Calculated properties

At the r2SCAN level, RbYBiH in R3m (on the lattice of RbInBiH) shows a mean nearest-neighbour distance of 2.500 Å and an avg. 1NN shell distance (Y site) of 2.069 Å. At the r2SCAN+rVV10 level, monoclinic C16H8Br2N2 in No. 9 shows an electron mass 9° off the [10−1] direction of 13 mₑ and an effective mass of electrons along the crystallographic b axis of 18 mₑ. At the PBEsol level, WMo2 in P4/mmm shows a ρλ product along [001] of 6.557 10⁻¹⁶ Ω m². According to GW (G0W0@r2SCAN), trigonal SnSr2Te3 in No. 164 (on the lattice of Ca2SnTe3) has a computed min. direct gap of 2.018 eV. At the HSE06 level, monoclinic Ir3Ni2RuSc6 in No. 12 shows a computed bandgap of 0.0 eV. According to r2SCAN, monoclinic Pt8RuV2 in No. 12 has a Ru NQCC (absolute value) of 23.6 MHz and a maximum ruthenium nuclear quadrupole resonance (NQR) frequency of 6.97 MHz. At the r2SCAN+D3(BJ) level, fcc Ar (remark: doubtful) shows a lattice constant a of 5.296 Å, a crystal density of 1.787 g/cm3, a mean nearest-neighbour distance of 3.744 Å, a minimum first-shell distance around Ar of 3.744 Å and a distance from Ar to its farthest first-shell neighbor of 3.744 Å. Experimentally, Ar (Fm-3m) has a = 5.32 Å (fcc) and a density of 1.77 g/cm³ (fcc). At the SCAN level, tetragonal Al2BiLaO6 in No. 123 shows a computed min. direct gap of 3.562 eV.